DFT results

| Crystal | Symmetry | System | Functional | Result |
|---|---|---|---|---|
| monoclinic AuIn$_2$ | P2$_1$/m, no. 11 | (100) facet, outermost layer In, subsurface In and Au | r2SCAN | outer atoms move out from slab middle (In) 0.05 Å |
| monoclinic MgAgAu$_4$ | C2/m, no. 12 | (010) facet, outermost layer 2 Au, subsurface MgAg | r2SCAN | outer atoms move out from slab middle (Au) -0.09 Å |
| tetragonal Zr$_2$Cu | I4/mmm, no. 139 | (101) facet, outermost layer a half-occupied layer of Cu, subsurface Zr | r2SCAN | outer atoms move out from slab middle (Cu) -0.20 Å |
| YMgAu2 | Fm-3m | (100) surface, ending in half a plane of Au over YMg | r2SCAN | outer atoms move out from slab middle (Au) -0.24 Å |